Calculations on monoclinic HfSiO<sub>4</sub> (P2) with DFT (PBEsol) yield a unit cell volume (Z = 3) of 278.3 Å³.

With PET-OMAD-S+D3(BJ) (machine-learned potential), we obtain for alpha-BeBr<sub>2</sub> a conventional cell volume (Z = 4) of 292.5 Å³ and a volume per atom of 24.37 Å³.

Calculations on trigonal In₃TeSeS (P3m1) with SevenNet-l3i5 (machine-learned potential) (remark: doubtful: it relaxed to a cell whose proportions differ from the given one's by over 8%) yield a conventional cell volume (6 atoms) of 164.5 Å³.

Calculations on monoclinic NiIr<sub>3</sub>Co (Cm) with hybrid DFT (HSE06) (remark: doubtful) yield a conventional cell volume of 132.7 Å³ and a number of atoms in the cell of 10.

Calculations on tetragonal AuLa<sub>2</sub>CaSr (P4/mmm) with MACE-MPA-0 (machine-learned potential) yield a volume of the conventional unit cell of 207.3 Å³ and a number of atoms in the cell of 5.

With PET-OMat-S (machine-learned potential), we obtain for rhombohedral Fe<sub>4</sub>Pt<sub>3</sub> (R3) a volume of the conventional unit cell (hexagonal axes) of 288.9 Å³ and a number of formula units Z of 3.

With DFT (r2SCAN), we obtain for monoclinic SnIn<sub>6</sub>Zn (C2/m) a unit-cell volume (Z = 2) of 407.5 Å³.

With DFT-LDA, we obtain for Ge2SiC (P-6m2) a volume of the unit cell of 81.82 Å³ and a number of atoms in the cell of 4.